Calculated properties

## K3VO3S [P21/m, #11], N atom occupying an O lattice site, atomic position 2e: 0.69, 0.25, 0.52
r2SCAN with HSE06 band edges results
remark: further charges may be stable
E(1-/0) - E_VBM: 1.80 eV
E_CBM - E(1-/0): 2.53 eV

## calcium indium arsenide CaInAs [P4/nmm, #129]
r2SCAN+rVV10 results
unscreened plasma energy of the conduction electrons: 3.56 eV
lowest principal unscreened plasma frequency: 2.37 eV
lowest-energy plasmon: 12.85 eV
solar absorptivity of the opaque material: 58 %
luminous transmittance T_lum for a 10 nm thin film: 44 %
hyperbolic spectral bandwidth Δ(ħω): 0.00 eV

## potassium magnesium iodide KMgI3 [Pnma, #62]
HSE results
theoretical direct gap Eg^dir: 4.26 eV

## ordered Zr0.5Ti0.5IrSb [Pm, #6]
r²SCAN results
shear elastic modulus: 73.5 GPa
modulus of elasticity in tension: 192 GPa
Poisson coefficient: 0.31
ρ: 10.5 g cm⁻³
bulk modulus: 166 GPa
universal elastic anisotropy index: 0.02

## calcium copper bismuth antimonide Ca2Cu2BiSb [P-4m2, #115]
DFT-LDA results
formation energy per atom: -0.6 eV per atom

## Ga2VCl8 [C2/c]
r2SCAN+U+rVV10 results
conduction-band density-of-states effective mass: 0.66 m_0
effective density of states for electrons at T = 300 K: 1.3e+19 cm⁻³
energy separation to the next conduction band of the same spin: 0.40 eV
hole effective mass: 48 m_0
m*_DOS,h: 18 m_0
Nv at 300 K: 1.9e+21 cm⁻³

## iridium platinum silicide IrPt3Si2 [P-4m2, #115], (112)-oriented surface
r²SCAN results
surface formation energy: 2.0 J/m²

## 4H-SiC [P63mc], P on C's site next to interstitial F
r²SCAN results
remark: P_C–F_i(+2) is lower with its parts further apart
E(0/2+) - E_VBM: 0.12 eV

## La2AlCrS6 [P21/c]
r²SCAN results
average net Bader charge per La atom: 1.96 e
average net Bader charge per Al atom: 2.36 e
average net Bader charge per Cr atom: 1.42 e
average net Bader charge per S atom: -1.28 e

## Yb5Sn3 [I4/mcm]
r²SCAN results
theoretical energy gap including spin-orbit interaction: 0.00 eV

## ordered Cs0.5Rb2K0.5Bi [P-6m2, #187]
HSE results
theoretical energy band gap: 0.1 eV

## intermetallic Ba6PtZn2 [P21/c, #14]
r²SCAN results
net spin moment μS from a spin-orbit calculation: 0.14 μB per formula unit

## Sc2PdCu [Fm-3m]
optB86b-vdW results
C44: 47.49 GPa
Hill-averaged Poisson ratio: 0.336
vL (polycrystal): 5.062 km s⁻¹
shear sound speed (polycrystalline): 2.514 km s⁻¹
Debye characteristic temperature from elastic data: 324.6 K

## K6B2AsP3 [P1, #1]
HISS results
remark: doubtful: it includes the strain energy of another functional's geometry
alloy formation enthalpy from the C2/c parent compounds K3BP2 and K3BAs2: 0.175 meV atom⁻¹

## intermetallic TiVPd [P4/nmm, #129]
r²SCAN results
mean Bader atomic volume of titanium: 10.6 Å3
mean Bader atomic volume of vanadium: 15.2 Å3
mean Bader atomic volume of palladium: 19.1 Å3

## TeO2 [Fdd2, #43], Al atom occupying a Te lattice site, Δμ at the growth limit of lowest defect ΔHf
r2SCAN with HSE06 band edges results
remark: further charges may be stable
defect formation energy at mid-gap: 1.13 eV

## magnesium mercury zinc telluride Mg2HgZn3Te6 [P3m1, #156], in the Cd2HgZn3Te6 lattice
GGA-PBEsol results
remark: without LO-TO splitting
highest Γ-point phonon frequency: 280 cm^-1

## intermetallic LaSc2Ag2Sn2 [R-3m, #166]
r²SCAN results
mean Bader atomic volume of lanthanum: 26.4 Å3
mean Bader atomic volume of scandium: 12.8 Å3
mean Bader atomic volume of silver: 24.3 Å3
mean Bader atomic volume of tin: 33.8 Å3

## Cs2PdI2Cl2 [Pmm2, #25]
r2SCAN+rVV10 results
Cl 3p orbital occupancy per atom: 5.6
barycentre of the filled part of the Cl 3p band referenced to the valence band edge Ev: -2.39 eV

## intermetallic MnAu6Ag2 [C2/m, #12], -1.2% biaxial strain parallel to (100)
HSE results
net magnetic moment μ: 0.5 μ_B/atom

## In2Rh [I4/mcm]
AM05 results
average DOS within approximately ±0.4 eV of the Fermi level: 0.507 states/eV per atom

## Sr3ZnSb2O9 [P-3m1, #164]
HSE results
theoretical energy band gap: 2.5 eV

## intermetallic Ba5Sr12Ca [Cmmm, #65]
r²SCAN results
formation energy per atom: 0.0 eV per atom

## Y2Se3 [Fddd]
MACE-MPA-0 (machine-learned potential) results
cell volume per atom: 30 Å^3/atom